When (NH4)2Si(NH3)S3·2NH3 (P-1) is calculated with r2SCAN+rVV10, the hole mass (at 24° from [01−1]) is 17 m_e, the hole mass (at 15° from [011]) is 28 m_e and the hole mass (at 8° from a) is 38 m_e.
We ran r2SCAN on trigonal BaZn₃(BO₃)₂F₂ (P3̄) and found that its hole mass (in the ab plane) is 2.5 m_e.
We ran r2SCAN on trigonal LiTlGeF₆ (P312) and found that its hole mass (in the ab plane) is 2.0 m_e and its hole mass (along c) is 0.94 m_e.
When monoclinic Hg₃SnTe₂Cl₆ (C2/m) is calculated with r2SCAN+rVV10, the hole mass (along a) is 1.2 m_e, the hole mass (along b) is 2.1 m_e and the hole mass (normal to the ab plane) is 13 m_e.
When monoclinic Ca₂AcPaP₄ (P2/m) is calculated with r2SCAN+rVV10, the hole mass (at 13° from [101]) is 0.26 m_e, the hole mass (along b) is 1.0 m_e and the hole mass (at 15° from [10−1]) is 1.3 m_e.
When triclinic UV₃O₁₀ (P1̄) is calculated with r2SCAN+U, the hole mass (at 15° from [1−1−1]) is 11 m_e and the hole mass (at 21° from [01−1]) is 15 m_e.
We ran r2SCAN+rVV10 on tetragonal CsTlGeBr₄ (I4mm) and found that its hole mass (in the ab plane) is 0.10 m_e.
We ran r2SCAN+rVV10 on trigonal RbLaMgCl₆ (P3̄1c) and found that its hole mass (in the ab plane) is 16 m_e and its hole mass (along c) is 9.6 m_e.
When monoclinic Na₃MgCo₂O₆ (C2) is calculated with r2SCAN+U, the hole mass (along b) is 3.4 m_e, the hole mass (along a) is 3.4 m_e and the hole mass (normal to the ab plane) is 29 m_e.
We ran r2SCAN+rVV10 on Ca2LaCuSe4 (Cmcm) and found that its hole mass (along c) is 0.43 m_e, its hole mass (along b) is 1.9 m_e and its hole mass (along a) is 2.0 m_e.
We ran r2SCAN+rVV10 on NbOTe4Cl4 (P-1) and found that its hole mass (along a) is 2.1 m_e, its hole mass (at 5° from [01−1]) is 10 m_e and its hole mass (at 10° from [1−1−1]) is 17 m_e.
When rhombohedral Sc₂AlMoO₆ (R3) is calculated with r2SCAN+U, the hole mass (in the ab plane) is 8.8 m_e and the hole mass (along c) is 4.3 m_e.
When tetragonal ordered LiGa₀.₅Al₀.₅S₂ (I4̄) is calculated with r2SCAN, the hole mass (in the ab plane) is 1.4 m_e and the hole mass (along c) is 1.0 m_e.
We ran r2SCAN on Rb2PtNp3O12 (R-3m) and found that its hole mass (in the ab plane) is 2.1 m_e and its hole mass (along c) is 3.4 m_e.
When rhombohedral ordered Hf₀.₅Zr₀.₅RhSb (R3m) is calculated with r2SCAN, the hole mass (in the ab plane) is 0.52 m_e and the hole mass (along c) is 0.56 m_e.
We ran r2SCAN+rVV10 on hexagonal AuF₃ (P6₁22) and found that its hole mass (in the ab plane) is 23 m_e and its hole mass (along c) is 2.6 m_e.